Calculated properties

Formula, Symmetry, Case, Theory, Remark, Result
TiRh4Al5, P4/mmm, "neutral Al vacancy (site 2 of 3), 40-atom cell", r²SCAN, -, electronic DOS in a window of about ±0.4 eV centered on the Fermi energy 0.342 states/eV per atom
Cu2Ge, Fm-3m, -, HSE, -, lowest ω_opt(Γ) (< 0 if imaginary) 136.2 cm^-1
orthorhombic CdSnSbP, "I2₁2₁2₁, orthorhombic", -, r²SCAN with spin–orbit coupling, "The undoped crystal's own electrons and holes change the coefficient by 10 μV/K or more up to 10¹⁸ per cm³ at 300 K, up to 10¹⁹ at 600 K and up to 10²⁰ at 900 K, and the second set's often at heavier doping and lower temperature too. Those values, of which some even have their sign reversed, hang on the gap, and on giving electrons and holes the same relaxation time. r2SCAN usually makes a gap too narrow. HSE06 gives these bands a gap of 0.28 eV", "conductivity-to-relaxation-time ratio (undoped, c direction, 300 K) 0.23 ×10¹⁸ per Ω m s; conductivity-to-relaxation-time ratio (undoped, c direction, 600 K) 0.81 ×10¹⁸ per Ω m s; conductivity-to-relaxation-time ratio (undoped, c direction, 900 K) 1.7 ×10¹⁸ per Ω m s"
Ti4CN3, R-3m, -, r²SCAN, -, shortest Ti–C bond length 2.12 Å; shortest Ti–N bond length 2.12 Å
tetragonal Na₅CoO₂S, "P4/mmm, tetragonal", -, r²SCAN, -, average spin moment per Co atom including induced moments 2 μ_B
monoclinic Fe₅O₂F₈, "P2₁, monoclinic", -, r²SCAN+U, -, C44 73.5 GPa; C55 38.4 GPa; C66 57.6 GPa; C15 10.0 GPa; C25 -4.7 GPa; C35 14.3 GPa
Ta4Ni2N, Fd-3m, -, r²SCAN, -, intraband plasma frequency 2.22 eV; rms band velocity at the Fermi level 2.06 ×10⁵ m/s; ρ0λ product 22.8 ×10⁻¹⁶ Ω m²
tetragonal intermetallic CaIn₂Bi₅, "I4/mmm, tetragonal", -, r²SCAN+rVV10, -, worst-axis resistivity scaling figure of merit ρ0 × λ 13.6 ×10⁻¹⁶ Ω m²